First-principles data

- BaLaRhO4 in I4mm: r2SCAN meta-GGA unit cell volume 204.0 Å³, number of formula units Z 2
- TiSeTe in Pm: PBE+D3(BJ) unit cell volume (12 atoms) 282.3 Å³, volume per atom 23.52 Å³
- Rb3Pt2Au5 in Cmmm: r2SCAN meta-GGA unit cell volume (Z = 2) 526.2 Å³
- hcp magnesium in P63/mmc: LAK unit cell volume (2 atoms) 44.59 Å³
- cubic boron antimonide: revPBE unit cell volume 148.0 Å³, number of atoms in the cell 8
- VNiGa2 in P4/mmm: r2SCAN meta-GGA unit cell volume 51.36 Å³, number of formula units Z 1
- InGa4Al3Sb8 in Pm: PET-OMat-S (machine-learned potential) unit cell volume 494.1 Å³, number of formula units Z 1
- Mn3Sb in Pm-3m: DFT (PBE) unit cell volume (Z = 1) 55.33 Å³
- Co2FePb in Fm-3m: r2SCAN meta-GGA unit cell volume (16 atoms) 224.2 Å³
- Li3Tl2Br5 in C2/m: r2SCAN meta-GGA unit cell volume 556.4 Å³, number of formula units Z 2
- CdO in F-43m: DFT-LDA unit cell volume 126.1 Å³, number of atoms in the cell 8
- Mn2FeAsO7 in Cm: PBE+U unit cell volume 280.9 Å³, number of atoms in the cell 22
- Ag2NiGeTe4 in I-42m: DFT (PBEsol) unit cell volume 366.4 Å³, number of atoms in the cell 16
- Sr2RuCuZn6 in C2/m: r2SCAN meta-GGA unit cell volume 410.6 Å³, number of formula units Z 2
- Sc2TaBiN4 in P-6m2: PET-MAD-S 1.6 (machine-learned potential) unit cell volume (Z = 1) 97.80 Å³, volume per atom 12.23 Å³
- Y3SiF5 in P-62m: PET-MAD-S 1.6 (machine-learned potential) unit cell volume (9 atoms) 157.4 Å³
- TaOCl2Br in C2/m: r2SCAN+D3(BJ) unit cell volume (20 atoms) 482.7 Å³, volume per atom 24.14 Å³
- gold difluoride in Cmce: optB88-vdW unit cell volume 188.0 Å³, number of atoms in the cell 12, volume per atom 15.66 Å³
- ordered Mg0.5Zn0.5O in P-4m2: DFT-LDA unit cell volume 45.34 Å³, number of atoms in the cell 4
- CdPbAs2 in Ama2: MACE-MPA-0 (machine-learned potential) unit cell volume (Z = 8) 990.4 Å³, volume per atom 30.95 Å³
- rock salt lead telluride in Fm-3m: r2SCAN meta-GGA unit cell volume (Z = 4) 277.5 Å³, volume per atom 34.68 Å³
- BAl3P3As in P3m1: r2SCAN meta-GGA unit cell volume 151.3 Å³, number of formula units Z 1, volume per atom 18.91 Å³
- WMoO6 in P-43m: HSE06 hybrid DFT unit cell volume 444.8 Å³, number of formula units Z 4
- La4Pt2Au5 in P2/m: r2SCAN meta-GGA unit cell volume 271.6 Å³, number of atoms in the cell 11, volume per atom 24.69 Å³
- Zr34Mo2O37 in Amm2: r2SCAN meta-GGA unit cell volume (Z = 2) 1850 Å³, volume per atom 12.67 Å³
- stishovite (silica): PET-OMAD-S (machine-learned potential) unit cell volume 47.18 Å³, number of formula units Z 2, volume per atom 7.864 Å³
- BNO4 in I-4: PET-OMAD-S (machine-learned potential) unit cell volume (12 atoms) 97.00 Å³
- GaAlSbSe in P-3m1: r2SCAN+rVV10 unit cell volume 214.3 Å³, number of atoms in the cell 8
- BeZnTeSe in Pmc21: PET-MAD-S 1.6 (machine-learned potential) unit cell volume (Z = 2) 181.0 Å³
- MgCd3SeTe2S in Pm: MACE-MPA-0 (machine-learned potential) unit cell volume 254.3 Å³, number of formula units Z 1, volume per atom 31.78 Å³
- HfZrPt2Ga4 in Amm2: r2SCAN meta-GGA unit cell volume 266.8 Å³, number of formula units Z 2
- CeTh2PuS4 in P2/m: r2SCAN meta-GGA unit cell volume 186.6 Å³, number of atoms in the cell 8